DFT results

Th2NiC2 in No. 139 by isotropic Eliashberg theory in PBEsol => isotropic Eliashberg Tc 0.0 K
La2Ni4ZnSi3 in No. 115 by isotropic Eliashberg theory in r2SCAN => isotropic Eliashberg Tc 0.6 K